First-principles data

When Mn2Pt8Ti (space group No. 12) is calculated with r2SCAN, the density of states at the Fermi level with spin-orbit coupling is 0.73 per eV per atom and the E_coh with spin-orbit coupling is 5.35 eV atom⁻¹. When AsCSb2Zr4 (space group No. 164) is calculated with r2SCAN, the density of states at the Fermi level with spin-orbit coupling is 0.49 per eV per atom. When Cs2O12TaTe3 (space group No. 166) is calculated with r2SCAN, the density of states at the Fermi level with spin-orbit coupling is 0.15 per eV per atom. When Mg2PtRh (space group No. 225) is calculated with r2SCAN, the density of states at the Fermi level with spin-orbit coupling is 0.33 per eV per atom and the E_coh with spin-orbit coupling is 4.17 eV atom⁻¹. We ran r2SCAN on TaNb5W2 (space group I4/mmm) and found that its density of states at the Fermi level with spin-orbit coupling is 1.06 per eV per atom and its E_coh with spin-orbit coupling is 6.82 eV atom⁻¹. When K2AcPaTe4 (space group P2/m) is calculated with r²SCAN+rVV10, the density of states at the Fermi level with spin-orbit coupling is 0.32 per eV per atom. When Al5CrHf (space group No. 123) is calculated with r2SCAN, the density of states at the Fermi level with spin-orbit coupling is 0.37 per eV per atom and the E_coh with spin-orbit coupling is 4.14 eV atom⁻¹. We ran r²SCAN+rVV10 on AuLa3N (space group No. 127) and found that its density of states at the Fermi level with spin-orbit coupling is 0.73 per eV per atom. When SrY5Bi6 (space group C2/m) is calculated with r²SCAN+rVV10, the density of states at the Fermi level with spin-orbit coupling is 0.23 per eV per atom. When Nb4MoSb4 (space group I4/m) is calculated with r2SCAN, the density of states at the Fermi level with spin-orbit coupling is 0.42 per eV per atom. When Ta2NbFe8Ga (space group P3m1) is calculated with r2SCAN, the density of states at the Fermi level with spin-orbit coupling is 0.66 per eV per atom. When Cr3MnIr12 (space group P4/mmm) is calculated with r2SCAN, the density of states at the Fermi level with spin-orbit coupling is 0.69 per eV per atom and the E_coh with spin-orbit coupling is 5.90 eV atom⁻¹. We ran r2SCAN on Ca2IrSr (space group No. 63) and found that its density of states at the Fermi level with spin-orbit coupling is 0.57 per eV per atom. When TlSe-type GaInTe2 (space group No. 140) is calculated with r²SCAN+rVV10, the density of states at the Fermi level with spin-orbit coupling is 0.05 per eV per atom. When Cu5Pd6Sb (space group No. 65) is calculated with r2SCAN, the density of states at the Fermi level with spin-orbit coupling is 0.30 per eV per atom. When Ni9PtV2 (space group No. 123) is calculated with r2SCAN, the density of states at the Fermi level with spin-orbit coupling is 0.51 per eV per atom and the E_coh with spin-orbit coupling is 4.78 eV atom⁻¹.